Calculated properties

| Crystal | Space group | Functional | Result |
|---|---|---|---|
| Ta-Mn compound Ta5Mn | Cmmm | r2SCAN meta-GGA | unscreened plasma frequency 4.99 eV; Fermi-surface rms average of v_F 4.18 ×10⁵ m/s; figure of merit ρ_0λ 8.73 ×10⁻¹⁶ Ω m²; ω_p,min 3.73 eV; largest intraband plasma frequency 6.14 eV; resistivity–mean free path product along the best axis 5.82 ×10⁻¹⁶ Ω m² |
| MgTi2Se4 (magnesium titanium selenide) | C2/m | r2SCAN meta-GGA | unscreened plasma frequency 0.95 eV; Fermi-surface rms average of v_F 1.68 ×10⁵ m/s; figure of merit ρ_0λ 107 ×10⁻¹⁶ Ω m²; ω_p,min 0.68 eV; largest intraband plasma frequency 1.20 eV; resistivity–mean free path product along the best axis 76.6 ×10⁻¹⁶ Ω m² |
| Sr4Ca3Pd2 | C2/m | r2SCAN meta-GGA | unscreened plasma frequency 1.76 eV; Fermi-surface rms average of v_F 2.97 ×10⁵ m/s; figure of merit ρ_0λ 50.6 ×10⁻¹⁶ Ω m²; ω_p,min 1.40 eV; largest intraband plasma frequency 1.98 eV; resistivity–mean free path product along the best axis 39.7 ×10⁻¹⁶ Ω m² |
| Y2Ni6SiB | R-3m | r2SCAN meta-GGA | unscreened plasma frequency 2.52 eV; Fermi-surface rms average of v_F 2.09 ×10⁵ m/s; figure of merit ρ_0λ 18.4 ×10⁻¹⁶ Ω m²; ω_p,min 2.41 eV; largest intraband plasma frequency 2.57 eV; resistivity–mean free path product along the best axis 16.9 ×10⁻¹⁶ Ω m² |
| Ca7Bi3N2 (calcium bismuth nitride) | I4/mmm | r2SCAN+rVV10 | unscreened plasma frequency 2.03 eV; Fermi-surface rms average of v_F 3.84 ×10⁵ m/s; figure of merit ρ_0λ 47.0 ×10⁻¹⁶ Ω m²; ω_p,min 1.39 eV; largest intraband plasma frequency 2.28 eV; resistivity–mean free path product along the best axis 37.3 ×10⁻¹⁶ Ω m² |
| Zr2BiSb | P63/mmc | r2SCAN+rVV10 | unscreened plasma frequency 2.32 eV; Fermi-surface rms average of v_F 3.75 ×10⁵ m/s; figure of merit ρ_0λ 36.6 ×10⁻¹⁶ Ω m²; ω_p,min 1.91 eV; largest intraband plasma frequency 2.50 eV; resistivity–mean free path product along the best axis 32.4 ×10⁻¹⁶ Ω m² |
| Hf-Zr-Mo-Pd compound HfZrMoPd | P4mm | r2SCAN meta-GGA | unscreened plasma frequency 4.43 eV; Fermi-surface rms average of v_F 4.66 ×10⁵ m/s; figure of merit ρ_0λ 12.9 ×10⁻¹⁶ Ω m²; ω_p,min 3.99 eV; largest intraband plasma frequency 4.64 eV; resistivity–mean free path product along the best axis 11.4 ×10⁻¹⁶ Ω m² |
| Mg-Cu-Ga compound Mg6CuGa | I4/mmm | r2SCAN meta-GGA | unscreened plasma frequency 7.04 eV; Fermi-surface rms average of v_F 10.4 ×10⁵ m/s; figure of merit ρ_0λ 10.7 ×10⁻¹⁶ Ω m²; ω_p,min 6.93 eV; largest intraband plasma frequency 7.25 eV; resistivity–mean free path product along the best axis 10.2 ×10⁻¹⁶ Ω m² |
| Zr-Be compound ZrBe | Cmcm | r2SCAN meta-GGA | unscreened plasma frequency 3.74 eV; Fermi-surface rms average of v_F 3.49 ×10⁵ m/s; figure of merit ρ_0λ 12.8 ×10⁻¹⁶ Ω m²; ω_p,min 2.81 eV; largest intraband plasma frequency 4.46 eV; resistivity–mean free path product along the best axis 9.39 ×10⁻¹⁶ Ω m² |
| Ba-Ca-Pd compound BaCa3Pd8 | P3m1 | r2SCAN meta-GGA | unscreened plasma frequency 2.42 eV; Fermi-surface rms average of v_F 4.08 ×10⁵ m/s; figure of merit ρ_0λ 36.3 ×10⁻¹⁶ Ω m²; ω_p,min 1.85 eV; largest intraband plasma frequency 2.66 eV; resistivity–mean free path product along the best axis 30.9 ×10⁻¹⁶ Ω m² |
| Zr-Ag compound Zr3Ag5 | P4/mmm | r2SCAN meta-GGA | unscreened plasma frequency 3.55 eV; Fermi-surface rms average of v_F 4.40 ×10⁵ m/s; figure of merit ρ_0λ 19.1 ×10⁻¹⁶ Ω m²; ω_p,min 3.34 eV; largest intraband plasma frequency 3.65 eV; resistivity–mean free path product along the best axis 17.1 ×10⁻¹⁶ Ω m² |
| Hf-Ni-Ga compound HfNiGa2 | I4mm | r2SCAN meta-GGA | unscreened plasma frequency 1.60 eV; Fermi-surface rms average of v_F 2.05 ×10⁵ m/s; figure of merit ρ_0λ 42.9 ×10⁻¹⁶ Ω m²; ω_p,min 1.58 eV; largest intraband plasma frequency 1.63 eV; resistivity–mean free path product along the best axis 41.0 ×10⁻¹⁶ Ω m² |
| SrAg | Pnma | r2SCAN meta-GGA | unscreened plasma frequency 3.46 eV; Fermi-surface rms average of v_F 5.19 ×10⁵ m/s; figure of merit ρ_0λ 22.5 ×10⁻¹⁶ Ω m²; ω_p,min 2.90 eV; largest intraband plasma frequency 3.85 eV; resistivity–mean free path product along the best axis 18.4 ×10⁻¹⁶ Ω m² |
| Ca2IrZn3Ge4 (calcium iridium zinc germanide) | P-4m2 | r2SCAN meta-GGA | unscreened plasma frequency 5.04 eV; Fermi-surface rms average of v_F 7.13 ×10⁵ m/s; figure of merit ρ_0λ 15.3 ×10⁻¹⁶ Ω m²; ω_p,min 3.51 eV; largest intraband plasma frequency 5.66 eV; resistivity–mean free path product along the best axis 12.8 ×10⁻¹⁶ Ω m² |
| La-Ni-Al compound La3Ni2Al3 | Cmcm | r2SCAN meta-GGA | unscreened plasma frequency 2.82 eV; Fermi-surface rms average of v_F 2.87 ×10⁵ m/s; figure of merit ρ_0λ 19.0 ×10⁻¹⁶ Ω m²; ω_p,min 2.27 eV; largest intraband plasma frequency 3.15 eV; resistivity–mean free path product along the best axis 14.7 ×10⁻¹⁶ Ω m² |
| BaTeSe | Imm2 | r2SCAN+rVV10 | unscreened plasma frequency 3.55 eV; Fermi-surface rms average of v_F 9.77 ×10⁵ m/s; figure of merit ρ_0λ 46.6 ×10⁻¹⁶ Ω m²; ω_p,min 0.23 eV; largest intraband plasma frequency 5.87 eV; resistivity–mean free path product along the best axis 20.1 ×10⁻¹⁶ Ω m² |
| Re2OBr8 | P-1 | r2SCAN+rVV10 | unscreened plasma frequency 0.25 eV; Fermi-surface rms average of v_F 0.72 ×10⁵ m/s; figure of merit ρ_0λ 638 ×10⁻¹⁶ Ω m²; ω_p,min 0.17 eV; largest intraband plasma frequency 0.34 eV; resistivity–mean free path product along the best axis 379 ×10⁻¹⁶ Ω m² |
| IrZn7 | Fm-3m | r2SCAN meta-GGA | unscreened plasma frequency 6.28 eV; Fermi-surface rms average of v_F 7.36 ×10⁵ m/s; figure of merit ρ_0λ 10.1 ×10⁻¹⁶ Ω m² |
| La-Mg-Sn compound LaMg4Sn2 | P4_2/mnm | r2SCAN meta-GGA | unscreened plasma frequency 3.91 eV; Fermi-surface rms average of v_F 7.03 ×10⁵ m/s; figure of merit ρ_0λ 24.4 ×10⁻¹⁶ Ω m²; ω_p,min 3.63 eV; largest intraband plasma frequency 4.42 eV; resistivity–mean free path product along the best axis 19.4 ×10⁻¹⁶ Ω m² |
| La2ScIr4Si3 (lanthanum scandium iridium silicide) | P-4m2 | r2SCAN meta-GGA | unscreened plasma frequency 3.44 eV; Fermi-surface rms average of v_F 4.22 ×10⁵ m/s; figure of merit ρ_0λ 18.4 ×10⁻¹⁶ Ω m²; ω_p,min 3.09 eV; largest intraband plasma frequency 3.60 eV; resistivity–mean free path product along the best axis 16.1 ×10⁻¹⁶ Ω m² |
| Sr-Pt-Al compound SrPtAl4 | Cmcm | r2SCAN meta-GGA | unscreened plasma frequency 4.89 eV; Fermi-surface rms average of v_F 8.04 ×10⁵ m/s; figure of merit ρ_0λ 17.5 ×10⁻¹⁶ Ω m²; ω_p,min 3.20 eV; largest intraband plasma frequency 5.99 eV; resistivity–mean free path product along the best axis 11.8 ×10⁻¹⁶ Ω m² |
| Ag-Zn-In compound AgZnIn | P4/nmm | r2SCAN meta-GGA | unscreened plasma frequency 7.11 eV; Fermi-surface rms average of v_F 12.7 ×10⁵ m/s; figure of merit ρ_0λ 12.9 ×10⁻¹⁶ Ω m²; ω_p,min 5.18 eV; largest intraband plasma frequency 7.89 eV; resistivity–mean free path product along the best axis 10.8 ×10⁻¹⁶ Ω m² |
| Y-Pd-Pt compound Y6Pd5Pt | Cmmm | r2SCAN meta-GGA | unscreened plasma frequency 5.79 eV; Fermi-surface rms average of v_F 7.01 ×10⁵ m/s; figure of merit ρ_0λ 10.6 ×10⁻¹⁶ Ω m²; ω_p,min 5.55 eV; largest intraband plasma frequency 6.02 eV; resistivity–mean free path product along the best axis 9.91 ×10⁻¹⁶ Ω m² |
| Y-Hf-Ag compound Y2HfAg | P4/mmm | r2SCAN meta-GGA | unscreened plasma frequency 3.60 eV; Fermi-surface rms average of v_F 3.63 ×10⁵ m/s; figure of merit ρ_0λ 14.7 ×10⁻¹⁶ Ω m²; ω_p,min 3.17 eV; largest intraband plasma frequency 3.79 eV; resistivity–mean free path product along the best axis 12.9 ×10⁻¹⁶ Ω m² |
| Ti-Cr-Mn compound TiCr6Mn2 | C2/m | r2SCAN meta-GGA | unscreened plasma frequency 2.49 eV; Fermi-surface rms average of v_F 2.73 ×10⁵ m/s; figure of merit ρ_0λ 23.1 ×10⁻¹⁶ Ω m²; ω_p,min 1.67 eV; largest intraband plasma frequency 3.04 eV; resistivity–mean free path product along the best axis 15.9 ×10⁻¹⁶ Ω m² |
| Y-Ag-Ga-Al compound Y4Ag2GaAl | R-3m | r2SCAN meta-GGA | unscreened plasma frequency 2.85 eV; Fermi-surface rms average of v_F 3.48 ×10⁵ m/s; figure of merit ρ_0λ 22.2 ×10⁻¹⁶ Ω m²; ω_p,min 2.84 eV; largest intraband plasma frequency 2.87 eV; resistivity–mean free path product along the best axis 22.1 ×10⁻¹⁶ Ω m² |
| La8AuGe5 (lanthanum gold germanide) | I-4 | r2SCAN meta-GGA | unscreened plasma frequency 0.99 eV; Fermi-surface rms average of v_F 1.19 ×10⁵ m/s; figure of merit ρ_0λ 62.9 ×10⁻¹⁶ Ω m²; ω_p,min 0.73 eV; largest intraband plasma frequency 1.10 eV; resistivity–mean free path product along the best axis 51.4 ×10⁻¹⁶ Ω m² |
| La6Bi2ON | Fm-3m | r2SCAN+rVV10 | unscreened plasma frequency 4.82 eV; Fermi-surface rms average of v_F 5.26 ×10⁵ m/s; figure of merit ρ_0λ 11.8 ×10⁻¹⁶ Ω m² |
| ZrMn3P2 | C2/m | r2SCAN meta-GGA | unscreened plasma frequency 2.08 eV; Fermi-surface rms average of v_F 2.27 ×10⁵ m/s; figure of merit ρ_0λ 28.6 ×10⁻¹⁶ Ω m²; ω_p,min 1.82 eV; largest intraband plasma frequency 2.45 eV; resistivity–mean free path product along the best axis 21.0 ×10⁻¹⁶ Ω m² |
| Co5Pt | Cmmm | r2SCAN meta-GGA | unscreened plasma frequency 6.48 eV; Fermi-surface rms average of v_F 5.30 ×10⁵ m/s; figure of merit ρ_0λ 7.74 ×10⁻¹⁶ Ω m²; ω_p,min 6.31 eV; largest intraband plasma frequency 6.66 eV; resistivity–mean free path product along the best axis 7.26 ×10⁻¹⁶ Ω m² |
| GaCr3VSe8 (gallium chromium vanadium selenide) | R3m | r2SCAN meta-GGA | unscreened plasma frequency 0.55 eV; Fermi-surface rms average of v_F 0.97 ×10⁵ m/s; figure of merit ρ_0λ 179 ×10⁻¹⁶ Ω m²; ω_p,min 0.53 eV; largest intraband plasma frequency 0.58 eV; resistivity–mean free path product along the best axis 150 ×10⁻¹⁶ Ω m² |
| La-Mg-Zn compound La2Mg3Zn | R-3m | r2SCAN meta-GGA | unscreened plasma frequency 3.50 eV; Fermi-surface rms average of v_F 4.42 ×10⁵ m/s; figure of merit ρ_0λ 18.5 ×10⁻¹⁶ Ω m²; ω_p,min 3.44 eV; largest intraband plasma frequency 3.62 eV; resistivity–mean free path product along the best axis 17.7 ×10⁻¹⁶ Ω m² |